DFT results

BaPd2In (Pnma) by r2SCAN -> total spin moment 0.00 μB/formula unit
K2NaYF6 (P21/c) by r2SCAN+rVV10 -> magnetic moment 0.00 μB per formula unit
monoclinic plutonium titanium iodide (PuTiI4) (C2/m, No. 12) by r2SCAN+U+rVV10 -> total spin moment 8.00 μB per formula unit
tetragonal intermetallic Pt4Ni (I4/mmm, No. 139) by HISS (remark: doubtful; another spin order may be lower) -> magnetic moment 3.21 μB per formula unit